Calculated properties

* niobium molybdenum selenide (NbMoSe₄) (space group P-6m2): r2SCAN+rVV10 volume dependence of the magnetic moment, ∂ln m/∂ln V 1.39, bulk modulus (K) 34.6 GPa
* Al₂SnO₄F₂ (space group Pnma), at T = 300 K: DFT (r2SCAN) κph 8.4 W/m·K, lattice thermal conductivity without isotope scattering 8.6 W/m·K, phonon thermal conductivity κph in grains of size 100 nm 5.5 W/m·K, lattice component of thermal diffusivity 3.2 mm²/s, volumetric heat capacity at constant volume 2.63 MJ/(m³ K), heat-capacity-weighted relative anharmonic linewidth (% of phonon frequency) 1.2
* Ra2MnGe2O7 (space group P-421m): r2SCAN+U minimum germanium–oxygen bond distance d_min 1.73 Å, minimum manganese–oxygen bond distance d_min 2.06 Å, minimum radium–oxygen bond distance d_min 2.76 Å
* Ti-Pd-Zn compound Ti₃Pd₂Zn (space group P4mm): MACE-MPA-0 (machine-learned potential) (remark: doubtful: it relaxed to a cell whose proportions differ from the given one's by over 8%) Hill-averaged shear modulus GH 45.46 GPa, Hill-averaged Young's modulus 122.6 GPa, elastic stiffness c11 180.0 GPa, elastic stiffness c12 104.3 GPa, elastic stiffness c13 123.7 GPa, elastic stiffness c33 153.1 GPa
* nickel indium silicide (Ni₁₂InSi₃) (space group P4/mmm): DFT (PBEsol) heat of formation -0.4 eV per atom
* copper platinum oxide (CuPtO₂) (space group Pmna): DFT (r2SCAN) dE_g/dP 6.0 meV/GPa, calculated ∂Eg/∂(ln V) -1.04 eV, calculated volume deformation potential of the minimum direct band gap -1.68 eV, volume dependence of the magnetic moment, ∂ln m/∂ln V 0.07, bulk modulus (K) 175 GPa
* BVO (space group Pbcn), bismuth self-interstitial (Biᵢ): r2SCAN with HSE06 band edges zero-phonon line energy E_ZPL for capture of an electron by the defect with charge +5 2.48 eV, dFC (electron capture, initial charge state +5) 0.86 eV, ⟨ħω⟩ (e⁻ capture, initial q = +5) 61 meV, Huang–Rhys factor S (lower bound, electron capture, q = +5) 14.3, luminescence band maximum for radiative capture of an electron by the defect with charge +5 1.61 eV
* hexagonal tantalum disilicide: DFT (r2SCAN) a-axis thermal pressure coefficient at room temperature 3.9 MPa/K, ∂Pb/∂T at constant strain at room temperature 3.9 MPa/K, temperature derivative of thermal pressure in the c direction at room temperature 4.7 MPa/K
* α-silicon nitride, arsenic atom occupying a nitrogen lattice site (AsN), 6c position, (x, y, z) = (0.0, 0.69, 0.04), growth chemical potentials minimizing the defect's E_form: r2SCAN with HSE06 band edges (remark: further charges may be stable) formation energy (charge -3, Fermi level at VBM) 20.47 eV, formation energy (charge -4, Fermi level at VBM) 26.28 eV
* titanium niobium germanide (TiNb₂Ge₆) (space group C222): hybrid DFT (HSE06) (remark: doubtful: it includes the strain energy of another functional's geometry) heat of formation -0.4 eV per atom
* Mg-Pd-In compound MgPdIn (space group Pnma): DFT (r2SCAN) real part of the relative permittivity at 633 nm -9.1, imaginary part of the dielectric constant at a wavelength of 633 nm 14
* zinc tin fluoride (ZnSnF₄) (space group P-1), (-113) slab: r2SCAN+rVV10 (remark: perhaps lowered by a distortion) surface energy per unit area 0.4 J/m^2
* potassium sodium cobalt hydride (K₂NaCoH₆) (space group Fm-3m): hybrid DFT (HSE06) calculated bandgap 4.0 eV
* Sc2Pd4CuSn (space group R-3m): DFT (r2SCAN) density of states at the Fermi energy including spin-orbit interaction 0.42 per eV per atom
* Nb-Mn-Ru-Al compound NbMnRuAl (space group F-43m): r2SCAN + SOC magnetocrystalline anisotropy constant -0.42 MJ/m³, magnetocrystalline anisotropy energy -0.16 meV per magnetic atom
* ZrSnF6 (space group P2/c), (100) surface: r2SCAN+rVV10 surface energy per unit area 0.3 J/m^2